Simulation summary

Formula	Space group	Case	Functional	Mass enhancement of the quasiparticles
IrNiCuAl2	P3m1	at 3 GPa	PBEsol+DMFT	1.081